Calculated properties

FeZn3 in Pm-3m, #221, j: 0.65, double counting: fixed, bands: r2scan, kelvin: 600 | r²SCAN+DMFT at 600 K with J = 0.65 eV and a fixed double counting, paramagnetic, with an assumed rate for phonons (remark: with mostly assumed scattering) | paramagnet's resistivity at 600 K by DMFT: 79 μΩ cm
LiNi3O4 in Pm-3m, #221, double counting: following, bands: r2scan, kelvin: 600 | r²SCAN+DMFT at 600 K, paramagnetic, with an assumed rate for phonons | paramagnet's resistivity at 600 K by DMFT: 303 μΩ cm